[HSE] rhombohedral HfNi₄Al₃ in R-3m, V_Ni⁰ (next to 5 Al, 3 Hf and 6 Ni), simulation box of 32 atoms: density of states within about 0.4 eV of the Fermi energy = 0.374 states/eV per atom